Simulation summary

formula & space group & theory & formation energy [eV per atom] \\
\hline
CaTiSn(PO4)3 & R3c & r2SCAN+U & -2.73 \\